Simulation summary

We ran HSE06 + SOC on holes in BaGaAlSe4 (P4/nbm) and found that its Seebeck coefficient at 900 K and a carrier concentration of 1e+18 cm⁻³ is 703 μV/K, its Seebeck coefficient at 900 K and a carrier concentration of 1e+19 cm⁻³ is 505 μV/K, its Seebeck coefficient at 900 K and a carrier concentration of 1e+20 cm⁻³ is 309 μV/K and its Seebeck coefficient at 900 K and a carrier concentration of 1e+21 cm⁻³ is 124 μV/K.